Calculated properties

Task: estimate the r2SCAN meta-GGA result for FeMn (space group Pmmn).
Answer: d ln μ/d ln V of the magnetic moment μ 0.79 and bulk modulus (K) 120 GPa